| crystal | space group | theory | remark | result |
|---|---|---|---|---|
| half-Heusler DyNiBi | - | HSE06 | - | 300 K thermoelectric power (TEP) without doping 161 uV/K; 600 K thermoelectric power (TEP) without doping 69 uV/K; 900 K thermoelectric power (TEP) without doping 37 uV/K |
| orthorhombic inverse perovskite Ca3SiO | Pnma, no. 62 | HSE06 + SOC | - | undoped c-axis Seebeck coefficient at 600 K 46 uV/K; undoped c-axis Seebeck coefficient at 900 K 59 uV/K |
| WMo3Te2Se6 | P3m1, no. 156 | r²SCAN + SOC | The undoped crystal's own electrons and holes change the coefficient by 10 μV/K or more up to 10¹⁸ per cm³ at 600 K and up to 10²⁰ at 900 K, and the second set's often at heavier doping and lower temperature too. Those values, of which some even have their sign reversed, hang on the gap, and on giving electrons and holes the same relaxation time. r2SCAN usually makes a gap too narrow. HSE06 gives these bands a gap of 0.83 eV | 300 K thermoelectric power (TEP) without doping -119 uV/K; 600 K thermoelectric power (TEP) without doping -131 uV/K; 900 K thermoelectric power (TEP) without doping -130 uV/K |
| CaRhIn4 | Pmma, no. 51 | r²SCAN + SOC | The undoped crystal's own electrons and holes change the coefficient by 10 μV/K or more up to 10²¹ per cm³ at 300 K, up to 10²¹ at 600 K and up to 10²¹ at 900 K, and the second set's often at heavier doping and lower temperature too. Those values, of which some even have their sign reversed, hang on the overlap, and on giving electrons and holes the same relaxation time. HSE06 gives these bands no gap | S_a (undoped, 300 K) 0 uV/K; S_a (undoped, 600 K) 3 uV/K; S_a (undoped, 900 K) 6 uV/K; Seebeck tensor component S_bb at room temperature without doping 1 uV/K; Seebeck tensor component S_bb at 600 K without doping 1 uV/K; Seebeck tensor component S_bb at 900 K without doping 3 uV/K |
| Cu2InAlSe4 | I-4 | HSE06 + SOC | - | 900 K thermoelectric power (TEP) without doping -553 uV/K |
| BaLaAuTe2Se | Cmcm, no. 63 | HSE06 + SOC | - | S_a (undoped, 900 K) -83 uV/K; Seebeck tensor component S_bb at 600 K without doping 346 uV/K; Seebeck tensor component S_bb at 900 K without doping 270 uV/K; undoped c-axis Seebeck coefficient at 600 K -174 uV/K; undoped c-axis Seebeck coefficient at 900 K -164 uV/K |
| Zr2SeS3 | C2/m | HSE06 + SOC | - | 600 K thermoelectric power (TEP) without doping -209 uV/K; 900 K thermoelectric power (TEP) without doping -206 uV/K |
| bismuth oxysulfide | I4/mmm, no. 139 | HSE06 + SOC | - | S_a (undoped, 900 K) -252 uV/K; undoped c-axis Seebeck coefficient at 900 K -588 uV/K |
| lead sesquioxide | Cmcm, no. 63 | r²SCAN + SOC | The undoped crystal's own electrons and holes change the coefficient by 10 μV/K or more up to 10¹⁸ per cm³ at 900 K, and the second set's often at heavier doping and lower temperature too. Those values hang on the gap, and on giving electrons and holes the same relaxation time. r2SCAN usually makes a gap too narrow. HSE06 gives these bands a gap of 1.86 eV | S_a (undoped, 900 K) -366 uV/K; Seebeck tensor component S_bb at 900 K without doping -618 uV/K |
| Rb2Hg2PdBr8 | C2/m, no. 12 | r²SCAN + SOC | The undoped crystal's own electrons and holes change the coefficient by 10 μV/K or more up to 10¹⁸ per cm³ at 900 K, and the second set's often at heavier doping and lower temperature too. Those values hang on the gap, and on giving electrons and holes the same relaxation time. r2SCAN usually makes a gap too narrow; The holes are so heavy that they may hop rather than move in bands, which the calculation assumes | thermopower S (undoped, best-conducting direction, 900 K) -936 uV/K; S (undoped, second-best conducting axis, 900 K) -666 uV/K; Seebeck coefficient S of the undoped material at 900 K along the principal axis of lowest conductivity 760 uV/K |
| Ag2Bi2O2SeS | P4mm | r²SCAN + SOC | The undoped crystal's own electrons and holes change the coefficient by 10 μV/K or more up to 10¹⁸ per cm³ at 600 K and up to 10¹⁹ at 900 K, and the second set's often at heavier doping and lower temperature too. Those values, of which some even have their sign reversed, hang on the gap, and on giving electrons and holes the same relaxation time. r2SCAN usually makes a gap too narrow. HSE06 gives these bands a gap of 0.92 eV | 300 K thermoelectric power (TEP) without doping -303 uV/K; 600 K thermoelectric power (TEP) without doping -190 uV/K; 900 K thermoelectric power (TEP) without doping -155 uV/K |
| Cs3AuGe4 | Pmmn, no. 59 | r²SCAN + SOC | The undoped crystal's own electrons and holes change the coefficient by 10 μV/K or more up to 10¹⁸ per cm³ at 900 K, and the second set's often at heavier doping and lower temperature too. Those values hang on the gap, and on giving electrons and holes the same relaxation time. r2SCAN usually makes a gap too narrow. HSE06 gives these bands a gap of 1.24 eV | S_a (undoped, 600 K) -454 uV/K; S_a (undoped, 900 K) -383 uV/K; Seebeck tensor component S_bb at 600 K without doping -927 uV/K; Seebeck tensor component S_bb at 900 K without doping -640 uV/K; undoped c-axis Seebeck coefficient at 600 K 303 uV/K; undoped c-axis Seebeck coefficient at 900 K 246 uV/K |
| thulium pentaphosphide | P21/m, no. 11 | HSE06 | - | thermopower S (undoped, best-conducting direction, 600 K) -268 uV/K; thermopower S (undoped, best-conducting direction, 900 K) -225 uV/K; S (undoped, second-best conducting axis, 600 K) -366 uV/K; S (undoped, second-best conducting axis, 900 K) -309 uV/K; Seebeck coefficient S of the undoped material at 600 K along the principal axis of lowest conductivity 114 uV/K; Seebeck coefficient S of the undoped material at 900 K along the principal axis of lowest conductivity 12 uV/K |
| LiCuO | I4/mmm, no. 139 | r²SCAN + SOC | The undoped crystal's own electrons and holes change the coefficient by 10 μV/K or more up to 10¹⁸ per cm³ at 900 K, and the second set's often at heavier doping and lower temperature too. Those values hang on the gap, and on giving electrons and holes the same relaxation time. r2SCAN usually makes a gap too narrow. HSE06 gives these bands a gap of 2.29 eV | 900 K thermoelectric power (TEP) without doping -735 uV/K |
| Ag2CdSiO4 | I-4, no. 82 | r²SCAN + SOC | The undoped crystal's own electrons and holes change the coefficient by 10 μV/K or more up to 10¹⁸ per cm³ at 300 K, up to 10¹⁹ at 600 K and up to 10²⁰ at 900 K, and the second set's often at heavier doping and lower temperature too. Those values, of which some even have their sign reversed, hang on the gap, and on giving electrons and holes the same relaxation time. r2SCAN usually makes a gap too narrow. HSE06 gives these bands a gap of 1.24 eV | 300 K thermoelectric power (TEP) without doping -264 uV/K; 600 K thermoelectric power (TEP) without doping -166 uV/K; 900 K thermoelectric power (TEP) without doping -145 uV/K |
| LaAs2P | Pm | HSE06 + SOC | - | thermopower S (undoped, best-conducting direction, 300 K) 65 uV/K; thermopower S (undoped, best-conducting direction, 600 K) 39 uV/K; thermopower S (undoped, best-conducting direction, 900 K) -4 uV/K; S (undoped, second-best conducting axis, 300 K) -69 uV/K; S (undoped, second-best conducting axis, 600 K) -66 uV/K; S (undoped, second-best conducting axis, 900 K) -58 uV/K |